Simulation summary

According to r2SCAN, Hf2ZrSb (hafnium zirconium antimonide) (space group Cmcm, No. 63) has a volume of the unit cell (Z = 4) of 360.0 Å³.

According to r2SCAN, SrZn2N2 (strontium zinc nitride) (space group P-3m1, No. 164) has a unit cell volume of 67.05 Å³ and a number of formula units Z of 1.

According to PET-OMat-S (machine-learned potential), PtRh3CuAl3 intermetallic (space group P4mm, No. 99) has a unit cell volume (Z = 1) of 108.8 Å³.

According to PET-MAD-S 1.6 (machine-learned potential), Ge2Si3 (space group R-3m, No. 166) has a cell volume (hexagonal axes) of 634.3 Å³ and a number of formula units Z of 6.

At the r2SCAN level, TlLaOSe (space group P-3m1, No. 164) shows a volume of the unit cell of 205.8 Å³ and a number of formula units Z of 2.

According to HSE06, K3AlF6 (space group R-3) has a volume of the unit cell (hexagonal axes) of 476.9 Å³ and a number of atoms in the cell of 30.

At the PBEsol level, NaCN (space group Pnma) shows a cell volume (Z = 4) of 316.5 Å³.

At the r²SCAN+rVV10 level, KCaIBr2 (space group Cmcm, No. 63) shows a unit cell volume (20 atoms) of 680.8 Å³.

According to r²SCAN+D3(BJ)-ATM, HfSe2I2 (space group C2/m, No. 12) has a unit cell volume of 653.0 Å³ and a number of formula units Z of 4.

According to r²SCAN+rVV10, C12H9Br2O4P (space group Pc, No. 7) has a unit cell volume (56 atoms) of 647.9 Å³.

According to LDA, ZrAuCl6 (zirconium gold chloride) (space group P-1, No. 2) has a unit cell volume of 184.2 Å³, a number of formula units Z of 1 and a volume per atom of 23.02 Å³.

At the r2SCAN level, AuGaS2 (gold gallium sulfide) (space group I-42d, No. 122) shows a unit cell volume of 338.4 Å³ and a number of atoms in the cell of 16.